Calculated properties

VW (space group Fd-3m) by optPBE-vdW → conventional cell volume 238.1 Å³, number of atoms in the cell 16
Mg₇Pd₂In₂ (space group Immm) by DFT (r2SCAN) → unit cell volume (Z = 2) 441.8 Å³
Hf₄N₂O₅ (space group I4cm) by HISS → unit-cell volume (88 atoms) 1019 Å³
Ge₃Si₈C (space group P3m1) by DFT (r2SCAN) → unit-cell volume (12 atoms) 229.5 Å³